Computed values

CuCoAs (P4/nmm) by r²SCAN → net spin moment 0.2 Bohr magnetons per atom
Al$_6$P$_3$AsSb$_2$ (P3m1), +0.5% axial strain in the [0001] direction by r²SCAN (remark: without LO-TO splitting) → maximum zone-center phonon frequency (no LO-TO splitting) 449 cm-1
ZnSnGe2O6 (C2/c), at 300 K by r²SCAN → phonon thermal conductivity along the a axis 1.2 W/m·K, b-axis lattice thermal conductivity 0.73 W/m·K, lattice thermal conductivity along [001] 1.7 W/m·K
Ru$_2$LaSi$_2$N (I4/mmm), +3% axial strain in the [110] direction by HSE06 → lowest optical-branch frequency at the BZ center (negative for an imaginary mode) -50.76 cm-1
HgCuAgGeTe$_4$ (I-4) by HSE06 → calculated band gap 0.2 eV
TmFeO3 (Pnma) by r2SCAN+D3 (remark: in its own antiferromagnetic order; 4f moments left out) → net spin moment 0.0 Bohr magnetons per atom
Mn$_4$ZnF$_{10}$ (R-3m) by r2SCAN+U → C11 160 GPa, C12 86.6 GPa, C13 108 GPa, C33 147 GPa, C44 63.2 GPa, C14 32.6 GPa
SnHPO$_4$ (P2$_1$/c) by r2SCAN+rVV10 (remark: without LO-TO splitting) → maximum zone-center phonon frequency (no LO-TO splitting) 2957 cm-1
Zn$_4$Pt$_2$Pd$_5$ (C2/m) by r²SCAN → optical dielectric constant (real part, 633 nm) -7.8, imaginary dielectric function ε$_2$(633 nm) 18
Rb2Ag2BaI6 (C2/m) by r2SCAN+rVV10 → principal EFG component V$_{zz}$ at the Ba site -4.75 ×10²¹ V/m², electric field gradient asymmetry η at the barium nucleus 0.55, absolute value of eQV_zz/h at the barium nucleus 27.1 MHz, highest ν$_{NQR}$(Ba) 14.2 MHz
W$_{13}$Ta$_3$ (Amm2), P = 10 GPa by EAM (force field) → atomic volume 16 A^3/atom
FeAgNaF$_6$ (P4$_2$nm) by r2SCAN+U → principal EFG component V$_{zz}$ at the Fe site -3.47 ×10²¹ V/m², electric field gradient asymmetry η at the iron nucleus 0.69
RuNa$_3$H$_7$ (P4$_2$/mnm), holes by HSE06+SOC (remark: The holes are so heavy that they may hop rather than move in bands, which the calculation assumes) → thermopower S with 1e+18 carriers/cm³ at 300 K 871 μV/K, thermopower S with 1e+19 carriers/cm³ at 300 K 673 μV/K, thermopower S with 1e+20 carriers/cm³ at 300 K 474 μV/K, thermopower S with 1e+21 carriers/cm³ at 300 K 274 μV/K
Lu3As2Bi (P-3m1) by r²SCAN → bulk modulus B$_0$ 77 GPa
TiMgLi$_2$O$_4$ (100) surface (I-4m2), film thickness 4.0 Å by HSEsol → surface IP 6.8 eV
AlGaAu$_2$Sr (P4/nmm) by r²SCAN → absolute value of eQV_zz/h at the gallium nucleus 13.1 MHz, highest ν$_{NQR}$(Ga) 6.57 MHz, principal EFG component V$_{zz}$ at the Al site -0.37 ×10²¹ V/m², electric field gradient asymmetry η at the aluminum nucleus 0.00, absolute value of eQV_zz/h at the aluminum nucleus 1.31 MHz, highest ν$_{NQR}$(Al) 0.393 MHz